Computed values

lead(II) zirconate (PbZrO3) (R-3) by r2SCAN+rVV10 -> electron affinity of the monolayer 1.15 eV, single-layer thickness (outermost atoms, center to center) 4.46 angstrom, monolayer strain on release from the crystal -1.0 %, center-to-center distance between adjacent layers in the bulk 6.13 angstrom, distance of closest approach between atoms of different layers 3.31 angstrom
Ca4SrZn (P4/mmm) by r2SCAN -> cohesive energy (E_coh) 1.99 eV atom⁻¹, crystal density 2.26 g/cc
CrS2Sn (R-3m), 120° spin-spiral state by WC -> magnetization M 0.00 μ_B/atom
Cr2O(PO4) (C2/c) by r2SCAN+U -> mean on-site force constant Φii of Cr 281 N/m, mean on-site force constant Φii of P 995 N/m, mean on-site force constant Φii of O 333 N/m
anatase HfO2 (I41/amd) by r2SCAN -> E_hull 33 meV atom⁻¹, cohesive energy (E_coh) 7.78 eV atom⁻¹, crystal density 8.32 g/cc, formation energy per atom including spin-orbit coupling -3.764 eV atom⁻¹; vs lab value: HfO2 (monoclinic, P21/c): cohesive energy = 7.6959 eV per atom (0 K); HfO2 (phase not stated): density = 10.2 g/cm³, formation enthalpy = -271.5 kcal/mol (298 K)
amorphous HfSiO (atomic ratio Hf:Si:O = 16.7:16.7:66.7), fluorine interstitial (F(i)) by HSE06 (remark: this method missed its lab check; a learned potential made the glass; only 3 of 6 sites gave a value) -> σ of the vertical level E − EV over sites, q = 0 → -1 0.11 eV
Mn3CrSe6 (R3) by HSE06 -> theoretical Eg (one spin channel) 2.28 eV
Ag2GaSbSe4 (I-4) by r2SCAN+rVV10 shifted to the HSE06 gap -> theoretical absorption onset relative to the band gap 0.39 eV, direct absorption onset at α = 10 μm⁻¹ 1.83 eV, 589 nm absorption coefficient due to k-conserving transitions 33 per μm, photovoltaic efficiency limit of a 0.5 μm film from direct optical transitions 20.4 %
Li(110) on CaNb2O4(010) by r2SCAN+rVV10 -> shortest nearest-neighbour distance across the interface 1.84 angstrom, interface dipole barrier 1.13 eV
As3Hf2Mg2P (Pm) by HSE06 -> theoretical band gap 0.00 eV
platinous sulfide (PtS) (P4_2/mmc), sulfur-site fluorine (F(S)) by r2SCAN with HSE06 band edges -> charge-state transition level (+/0) referenced to the VBM 1.44 eV, charge-state transition level (+/0) under the CBM 0.21 eV
HfSiTa, thin film exposing the (001) face, slab thickness of about 7 Å, surface indexed in the ordered cell by TM -> near-Fermi-level density of states (DOS, window half-width ≈ 0.2 eV) 0.600 states/eV per atom
F2Ra2Se (I4/mmm) by PET-MAD-S 1.6 (machine-learned potential) -> lowest zone-centre optic mode frequency (negative when imaginary) 42.21 cm⁻¹
PdPtZn (Cmcm) by r2SCAN -> electronic density of states N(EF) with SO coupling 0.43 per eV per atom
BrCa2H2I (P4mm), at the lattice parameters of Sr2H2BrI by HSEsol -> theoretical min. direct gap 4.404 eV
MoNi on an a-SiO2 substrate by r2SCAN (remark: a learned potential made the glass) -> effective metal work function 4.230 eV, vacuum work function of the electrode cleaved from the insulator 4.375 eV, W_sep (unrelaxed) 1.048 J m-2